OsMg₂CaH₈ [#164] | r2SCAN | electric field gradient (EFG) Vzz at calcium nuclei -3.63 ×10²¹ V/m² | electric field gradient asymmetry η at the calcium nucleus 0.00 | Ca quadrupolar coupling constant CQ (absolute value) 3.58 MHz | highest NQR transition frequency for Ca 0.768 MHz | electric field gradient (EFG) Vzz at magnesium nuclei -0.60 ×10²¹ V/m² | electric field gradient asymmetry η at the magnesium nucleus 0.00
Cu₄NiZr [#216] | r2SCAN (remark: metallic, and in good metals electrons carry most of the heat) | electronic contribution to the thermal conductivity at 300 K (Wiedemann–Franz law) 29 W m-1 K-1 | bulk/shear modulus ratio 2.57 | longitudinal wave speed cL 5.40 km s⁻¹ | transverse acoustic velocity 2.73 km s⁻¹ | average speed of sound 3.06 km s⁻¹ | ΘD 388 K | glass limit of κ_lat 1.1 W m-1 K-1